r²SCAN predicts that monoclinic Pt₂GaGe in P2₁/m has an E_hull of 0.0 meV/atom, a cohesive energy (E_coh) of 5.13 eV atom⁻¹, an electronic density of states at the Fermi level N(EF) of 0.19 per eV per atom, a bare linear specific-heat coefficient γb of 1.76 mJ/(mol K²), a mass per unit volume of 13.65 g/cm3 and a formation energy per atom including spin-orbit coupling of -0.583 eV atom⁻¹.
Experiment gives Fe3Si (gupeiite, Fm-3m) a density of 7.15 g/cm³. r²SCAN predicts that orthorhombic Fe₃Si in Immm has an E_hull of 33 meV/atom, a cohesive energy (E_coh) of 4.85 eV atom⁻¹, an electronic density of states at the Fermi level N(EF) of 0.51 per eV per atom, a bare linear specific-heat coefficient γb of 4.80 mJ/(mol K²) and a mass per unit volume of 7.09 g/cm3.
r²SCAN predicts that rhombohedral TiTa₂Be₉ in R3̄m has an E_hull of 14 meV/atom, a cohesive energy (E_coh) of 4.81 eV atom⁻¹, an electronic density of states at the Fermi level N(EF) of 0.32 per eV per atom, a bare linear specific-heat coefficient γb of 9.1 mJ/(mol K²), a mass per unit volume of 6.51 g/cm3 and a formation energy per atom including spin-orbit coupling of -0.243 eV atom⁻¹.
r²SCAN gives tetragonal Mn₂Pt₉Ag in P4/mmm an E_hull of 20 meV/atom, a cohesive energy (E_coh) of 5.38 eV atom⁻¹, an electronic density of states at the Fermi level N(EF) of 0.82 per eV per atom, a bare linear specific-heat coefficient γb of 23.2 mJ/(mol K²), a mass per unit volume of 17.98 g/cm3 and a formation energy per atom including spin-orbit coupling of -0.321 eV atom⁻¹.